DFT results

When the (201) surface of Gd2Au2Sn (P4/mbm) (ending in Au over Gd) is calculated with r²SCAN, the azimuthally averaged tensile surface stress is 0.7 N/m. When rhombohedral Sc2FeRu3 (R-3m) is calculated with r²SCAN, the average net Bader charge per Sc atom is 1.56 e, the average net Bader charge per Fe atom is -0.04 e and the average net Bader charge per Ru atom is -1.03 e.